We ran DFT-LDA on ordered LaAl0.5Ga0.5 (Pm) and found that its electronic DOS in a window of about ±0.4 eV centered on the Fermi energy is 1.081 states/eV per atom and its mixing enthalpy with respect to Cmcm LaGa and Cmcm LaAl is -7.606 meV atom⁻¹.

We ran HSE on 6R-TaS2 and found that its electronic DOS in a window of about ±0.4 eV centered on the Fermi energy is 0.429 states/eV per atom.

We ran r²SCAN on Au incorporated on the Ni sublattice (Au_Ni) (site 1 of 2) in Co7PdNi2 (P3m1) (12.5% Au) and found that its electronic DOS in a window of about ±0.4 eV centered on the Fermi energy is 0.760 states/eV per atom, its spin polarisation of the electronic states near the Fermi level is -64.55 %, its total magnetic moment per cell is 57.53 μ_B and its maximum local spin moment is 2.014 μ_B.

We ran GGA-PBEsol on Hf incorporated on the Sc sublattice (Hf_Sc) in CaScZn4 (F-43m) (1 in 4) and found that its electronic DOS in a window of about ±0.4 eV centered on the Fermi energy is 0.585 states/eV per atom.

When Ta4Nb4NiPd3 (I4mm) (at 1.5 GPa) is calculated with r²SCAN, the electronic DOS in a window of about ±0.4 eV centered on the Fermi energy is 0.750 states/eV per atom.

We ran r²SCAN on VNi6Si (P4/mmm) and found that its electronic DOS in a window of about ±0.4 eV centered on the Fermi energy is 0.795 states/eV per atom.

When RhAl (P4/mmm) is calculated with DFT-LDA, the electronic DOS in a window of about ±0.4 eV centered on the Fermi energy is 0.351 states/eV per atom and the highest zone-center phonon frequency of the computed cell is 341.4 1/cm.

We ran GGA-PBEsol on a neutral Pb vacancy defect (Vac_Pb) in Zr5Pb3Te (P63/mcm) (36-atom cell) and found that its electronic DOS in a window of about ±0.4 eV centered on the Fermi energy is 0.635 states/eV per atom.